Computed values

[r2SCAN+U] CrRa2F6 [Cmce]: volume of the conventional unit cell (Z = 4) = 602.3 Å³
[GAM] PtCo4 [I4/m]: volume of the conventional unit cell = 121.9 Å³, number of atoms in the cell = 10
[MS-B86bl] AgO [P42/mmc]: volume of the conventional unit cell = 59.46 Å³, number of atoms in the cell = 4, volume per atom = 14.86 Å³
[r2SCAN+D4] C6O3N6 [P21]: volume of the conventional unit cell (Z = 2) = 387.6 Å³
[PW91] B1 CaO: volume of the conventional unit cell = 112.7 Å³, number of formula units Z = 4
[r2SCAN] CaLi2GeO4 [I-42m]: volume of the conventional unit cell = 173.4 Å³, number of formula units Z = 2
[PBE] B2 OsZr: volume of the conventional unit cell (2 atoms) = 35.34 Å³
[r2SCAN] KS [P-62m]: volume of the conventional unit cell = 366.2 Å³, number of atoms in the cell = 12
[r2SCAN] Bi3Sn3Sc10 [P-62m]: volume of the conventional unit cell = 381.9 Å³, number of atoms in the cell = 16, volume per atom = 23.87 Å³
[MACE-MPA-0 (machine-learned potential)] Ta3ZrBa4O12 [R-3m]: volume of the conventional unit cell (hexagonal axes, Z = 3) = 923.9 Å³
[PET-OMat-S (machine-learned potential)] NiTi2Si [I-4m2]: volume of the conventional unit cell = 112.4 Å³, number of atoms in the cell = 8
[PBE] HfZrSi4N6 [P3m1]: volume of the conventional unit cell (12 atoms) = 131.2 Å³
[r2SCAN+rVV10] CaB2TiO6 [R-3c]: volume of the conventional unit cell (hexagonal axes, Z = 6) = 625.7 Å³
[r2SCAN] Cu2O [P42/mnm]: volume of the conventional unit cell = 67.90 Å³, number of atoms in the cell = 6, volume per atom = 11.32 Å³
[PBEsol] SnO2 [Fd-3m]: volume of the conventional unit cell = 718.9 Å³, number of atoms in the cell = 48
[PBE] rock-salt ScN [Fm-3m]: volume of the conventional unit cell (Z = 4) = 91.79 Å³
[r2SCAN] Sn2TmLi [P4/mmm]: volume of the conventional unit cell = 91.28 Å³, number of atoms in the cell = 4, volume per atom = 22.82 Å³
[SOGGA] TaV5Ni2 [P-4m2]: volume of the conventional unit cell (Z = 1) = 102.9 Å³, volume per atom = 12.86 Å³
[PBEsol] Co8NbTaTi2 [R3m]: volume of the conventional unit cell (hexagonal axes) = 429.8 Å³, number of formula units Z = 3
[r2SCAN] 1T-TaS2 [P-3m1]: volume of the conventional unit cell (Z = 1) = 61.29 Å³
[LDA] wurtzite ZnS: volume of the conventional unit cell = 74.86 Å³, number of atoms in the cell = 4
[PBE] Ga3Rh [Cmcm]: volume of the conventional unit cell = 258.1 Å³, number of formula units Z = 4
[PBEsol] AgHg2InSe4 [P1]: volume of the conventional unit cell (Z = 2) = 450.7 Å³
[r2SCAN] ZnCo2Ta2Ti5 [P4/mbm]: volume of the conventional unit cell (Z = 2) = 312.6 Å³